DFT results

Y2MnCo2 in Immm | TM (remark: doubtful: it includes the strain energy of another functional's geometry) | ΔEf -0.05 eV atom⁻¹
amorphous In2O3-HfO2 (molar ratio 80.2:19.8) | r2SCAN+rVV10 (remark: a learned potential made the glass) | amorphous limit of thermal conductivity (Cahill–Pohl) at 300 K 0.85 W/(m·K) | Cahill–Pohl κ_min(T → ∞) 0.94 W/(m·K) | compressional wave velocity 4.69 km s⁻¹ | transverse sound speed cT 2.40 km s⁻¹
Rb4Mg3H10 in Cmce, interstitial Cu | HSE06 (remark: further charges may be stable) | (3+/1+) CTL above the VBM 0.58 eV | (3+/1+) CTL below the CBM 3.88 eV | (1+/0) CTL above the VBM 3.48 eV | (1+/0) CTL below the CBM 0.99 eV | (0/1-) CTL above the VBM 3.60 eV | (0/1-) CTL below the CBM 0.86 eV
VCoRhIr in Pmmm, #47 | r2SCAN | d ln M/d ln V 2.62 | B 260 GPa
Mg2Sb2Te5 in P-3m1, #164 | r2SCAN | ΔEf -0.51 eV atom⁻¹
ZrTi3As4 in P3m1, #156, O at an interstitial site (O_i) | r2SCAN | O-induced change in net cell magnetic moment (one atom added) 0.00 μ_B
Li2Fe4O3F8 in P-1, #2 | HSE06 | calculated min. direct gap 3.73 eV
RhSn2 on top of ZnTe(110) | r2SCAN | interfacial energy γ 0.84 J m⁻²
C30H26Cu3N4O10 in P-1, #2 | r2SCAN+rVV10 | E_above_hull 274 meV per atom | cohesive energy of the solid 5.04 eV atom⁻¹ | density ρ 1.90 g/cc
BeSiN2 in P41212, #92 | HSE06 | ΔEf -1.28 eV atom⁻¹
YbLu3AlSiO9 in P21/c, #14 | r2SCAN | modulus of rigidity 73 GPa | modulus of elasticity in tension 188 GPa
La12Ga6C in R-3, #148 | r2SCAN | volume magnetization μ0M 0.023 T | Fermi-level spin polarization 14 %
β-Ga2O3 in C2/m, #12, (20-1) slab, outermost layer a half-occupied layer of Ga, subsurface 2 O, from the bulk band edges | HSE06 | VBM depth below vacuum 8.47 eV
CsLiHgTe2 in I-4m2, Hg vacancy | r2SCAN+rVV10 with HSE06 band edges (remark: further charges may be stable) | 0–0 transition energy for electron capture starting from charge state -1 0.75 eV | lattice relaxation energy for electron capture by the -1 charge state 0.52 eV | average phonon energy ⟨ħω⟩ for electron trapping at a defect of charge -1 16 meV | lower bound on the HR factor for electron capture at charge -1 33.4 | classical NMP barrier (e⁻ capture, initial charge state -1) 0.03 eV
AgAsTeO6 in P-31c, #163, Mo on the As site (Mo_As), chemical potential limit: equilibrium with host decomposition phases | r2SCAN with HSE06 band edges | formation energy (charge 0, Fermi level at VBM) 1.36 eV | formation energy (charge -1, Fermi level at VBM) 3.96 eV
PbS(100) with a Pt(100) overlayer, coincidence cell 3 | r2SCAN+rVV10 | minimum interfacial distance 2.36 Å | interface dipole 1.97 eV